Simulation summary

r2SCAN predicts that scandium hafnium niobium germanide (ScHf2NbGe8) (space group Imm2, orthorhombic) has a volume of the conventional unit cell of 421.9 Å³ and a number of atoms in the cell of 24.
PET-OMAD-S (machine-learned potential) predicts that RuAl5 (space group Pmmm) has a volume of the conventional unit cell (6 atoms) of 89.28 Å³.
PBEsol+D3(BJ) gives GaGeNaO4 (space group I-4, tetragonal) (remark: doubtful: it relaxed to a cell whose proportions differ from the given one's by over 8%) a volume of the conventional unit cell of 190.0 Å³ and a number of formula units Z of 2.
r2SCAN gives rhodium cobalt phosphide (RhCoP) (space group F-43m, cubic) a volume of the conventional unit cell (Z = 4) of 151.2 Å³.
vdW-DF-cx gives SnCu intermetallic (space group Cmcm, orthorhombic) a volume of the conventional unit cell (8 atoms) of 143.9 Å³ and a volume per atom of 17.99 Å³.
PBEsol gives O8Si3Sn (space group C2, monoclinic) a volume of the conventional unit cell of 375.3 Å³ and a number of atoms in the cell of 24.
PBEsol gives Rh3Pt4 (space group Fmmm) a volume of the conventional unit cell (Z = 4) of 402.6 Å³.
PBE+D3(BJ) gives potassium tetrafluorocuprate(II) (space group P2_1/c, monoclinic) a volume of the conventional unit cell of 228.6 Å³ and a number of formula units Z of 2.